Calculated properties

GGA-PBEsol gives Ge2ZnS2Te (P-3m1) a volume of 20.0 Å³ per atom.

r2SCAN with HSE06 band edges gives a Be atom occupying an Al lattice site (BeAl) in alumina (Pbcn, orthorhombic) (in the growth environment that most promotes this defect) (remark: further charges may be stable) a formation energy with Fermi level at valence band top (charge +1) of 3.49 eV, a formation energy with Fermi level at valence band top (charge 0) of 3.87 eV and a formation energy with Fermi level at valence band top (charge -1) of 5.97 eV.

r2SCAN+rVV10 shifted to the HSE06 gap gives Cs2RbMg2Br7 (I4/mmm) an onset of direct absorption at 1 per μm of 4.84 eV, a calculated onset above band gap of 0.34 eV, an onset of direct absorption at 10 per μm of 6.18 eV, a direct absorption at 589 nm of 0.00 per μm and an efficiency of an ideal solar cell 0.5 μm thick by direct absorption of 0.0 %.

r²SCAN gives Pd_i diffusion in bulk 2H-molybdenum disulfide (neutral charge state) (remark: this method missed its lab check) a migration barrier (within the (0 0 1) plane) of 0.59 eV.

r²SCAN gives GaCo6Mn5 (Cmmm, orthorhombic) an electrons per atom (filled shells, Mn 3d) of 5.8, a band centre from the Fermi level (filled shells, Mn 3d) of -2.15 eV, an electrons per atom (filled shells, Co 3d) of 7.9, a band centre from the Fermi level (filled shells, Co 3d) of -1.80 eV, an electrons per atom (filled shells, Ga 4s) of 1.3 and a band centre from the Fermi level (filled shells, Ga 4s) of -7.43 eV.

r²SCAN gives Fe2Mo4N (Fd-3m, cubic) a magnetic moment of 0.61 μB per atom.

r2SCAN+rVV10 gives Ti3CTe (Pnma, orthorhombic) a density of 6.23 g/cm³, an energy above competing phases of 55 meV/atom, a cohesive energy of 5.76 eV/atom and a states at Fermi level of 0.59 per eV per atom.

r²SCAN predicts that Pt2Pd5Fe2 (C2/m, monoclinic) has a volume of 14.6 Å³ per atom.